{"formula": "ZrAl7", "sg": "Fm-3m", "xc": "HSE", "cell volume V (32 atoms) [Å³]": 544.1}
{"formula": "AlHf2NbO8", "sg": "I-4m2", "xc": "MACE-MPA-0+D3(BJ) (machine-learned potential)", "cell volume V (Z = 2) [Å³]": 294.4}
{"formula": "B16Hg2Ti9", "sg": "P-3m1", "xc": "r²SCAN", "cell volume [Å³]": 262.4, "number of atoms in the cell": 27}
{"formula": "Al3Ir2Pt", "sg": "Cmmm", "xc": "MACE-MPA-0 (machine-learned potential)", "cell volume (Z = 2) [Å³]": 168.9}
{"formula": "Bi6Sn4Te5", "sg": "P-3m1", "xc": "r²SCAN+rVV10", "unit cell volume [Å³]": 498.6, "number of formula units Z": 1}
{"formula": "Al6TeO12", "sg": "P-1", "xc": "HSE", "unit cell volume (38 atoms) [Å³]": 373.5}
{"formula": "TlBiS2", "sg": "R-3m", "xc": "PW91", "conventional cell volume (hexagonal axes) [Å³]": 331.6, "number of atoms in the cell": 12, "volume per atom [Å³]": 27.63}
{"formula": "Al2InO6Y", "sg": "Pmn21", "xc": "r²SCAN", "volume of the unit cell [Å³]": 200.0, "number of formula units Z": 2}